DFT results

We ran BEEF-vdW on V6O13 (C2/m) and found that its unit cell volume is 449.2 Å³ and its number of atoms in the cell is 38.
When GaCaSb2 (No. 8) is calculated with r2SCAN meta-GGA, the unit cell volume (Z = 40) is 4731 Å³.
When MnAl (Pm-3m) is calculated with GGA-PBEsol, the unit cell volume (2 atoms) is 24.73 Å³.
When Sb2Te3 (No. 166) is calculated with DFT-LDA, the unit cell volume (hexagonal axes, 15 atoms) is 457.3 Å³.
We ran r2SCAN meta-GGA on Hf12C8As3 (No. 193) and found that its unit cell volume (46 atoms) is 677.6 Å³ and its volume per atom is 14.73 Å³.
When WV3TiTa (No. 160) is calculated with PET-OMAD-S (machine-learned potential), the unit cell volume (hexagonal axes) is 271.1 Å³ and the number of atoms in the cell is 18.
When CdTiN2 (Pna21) is calculated with r2SCAN meta-GGA, the unit cell volume is 224.3 Å³, the number of formula units Z is 4 and the volume per atom is 14.02 Å³.
We ran r2SCAN meta-GGA on pyrochlore Nd2Ce2O7 and found that its unit cell volume is 1359 Å³ and its number of formula units Z is 8.
We ran r2SCAN meta-GGA on In3Cu2Mn2 (No. 62) and found that its unit cell volume (Z = 4) is 512.4 Å³.
When CaSn2Te3 (Immm) is calculated with DFT-LDA, the unit cell volume is 369.2 Å³ and the number of formula units Z is 2.
When Zn3Ni3As4O16 (No. 14) is calculated with r2SCAN+U, the unit cell volume (52 atoms) is 623.0 Å³.
When beta-K3AlF6 (I4/m) is calculated with r2SCAN0, the unit cell volume is 1489 Å³ and the number of atoms in the cell is 100.
When Ba3FeMo2O12 (C2/c) is calculated with r2SCAN+U, the unit cell volume (Z = 4) is 1179 Å³.
We ran GGA-PBE on TiLi8O6 (No. 148) and found that its unit cell volume (hexagonal axes, Z = 3) is 379.6 Å³.
When In (P6/mmm) is calculated with GGA-PBEsol, the unit cell volume is 26.36 Å³, the number of atoms in the cell is 1 and the volume per atom is 26.36 Å³.
We ran HSE06+D3(BJ) on Nb3Te2 (I4/mmm) and found that its unit cell volume is 204.0 Å³ and its number of atoms in the cell is 10.
We ran r2SCAN meta-GGA on NbYCa2O6 (No. 14) and found that its unit cell volume is 261.2 Å³ and its number of formula units Z is 2.
When Pb5Ba3S8 (No. 166) is calculated with r2SCAN+rVV10, the unit cell volume (hexagonal axes) is 1372 Å³ and the number of atoms in the cell is 48.
When C9H9N3O6 (No. 2) is calculated with r2SCAN+rVV10, the unit cell volume is 504.9 Å³ and the number of formula units Z is 2.
We ran SevenNet-0 (machine-learned potential) on Cu2CdZnF8 (No. 97) and found that its unit cell volume (24 atoms) is 288.1 Å³.
When Cr2TaZrC4 (No. 166) is calculated with PET-OMat-S (machine-learned potential), the unit cell volume (hexagonal axes) is 250.7 Å³ and the number of atoms in the cell is 24.
We ran GGA-PBEsol on Fe2USi2 (No. 139) and found that its unit cell volume (Z = 2) is 139.5 Å³.
When Th2Na3KP4 (No. 164) is calculated with r2SCAN+rVV10, the unit cell volume is 253.5 Å³ and the number of formula units Z is 1.
When AgScS2 (No. 156) is calculated with DFT-LDA, the unit cell volume (4 atoms) is 77.53 Å³.
We ran PET-OMat-S (machine-learned potential) on CrCdSeTe (No. 160) and found that its unit cell volume (hexagonal axes) is 356.5 Å³ and its number of formula units Z is 3.
When MoO3 (No. 173) is calculated with GGA-PBEsol, the unit cell volume is 96.69 Å³, the number of formula units Z is 2 and the volume per atom is 12.09 Å³.
We ran r2SCAN meta-GGA on ordered ZnSe0.5S0.5 (No. 115) and found that its unit cell volume is 84.44 Å³ and its number of atoms in the cell is 4.
When Co (No. 225) is calculated with r2SCAN meta-GGA, the unit cell volume is 43.30 Å³ and the number of atoms in the cell is 4.
When BiAs3S6 (No. 11) is calculated with r2SCAN+rVV10, the unit cell volume is 454.2 Å³, the number of formula units Z is 2 and the volume per atom is 22.71 Å³.
When IrPtGeSi (No. 31) is calculated with GGA-PBEsol, the unit cell volume is 120.7 Å³ and the number of formula units Z is 2.
We ran SevenNet-l3i5 (machine-learned potential) on RbLiSnF6 (P312) and found that its unit cell volume is 158.8 Å³ and its number of atoms in the cell is 9.
We ran LAK on alpha-Sn (No. 227) and found that its unit cell volume is 304.5 Å³ and its number of atoms in the cell is 8.